| Formula | Symmetry | Method | La-5d N(EF) per eV per La atom | La-4f N(EF) per eV per La atom | Ag-4d N(EF) per eV per Ag atom | Sn-5s N(EF) per eV per Sn atom | Sn-5p N(EF) per eV per Sn atom |
|---|---|---|---|---|---|---|---|
| Ag4 La2 Mg1 Sn3 | #115 | r²SCAN | 0.73 | 0.087 | 0.055 | 0.017 | 0.37 |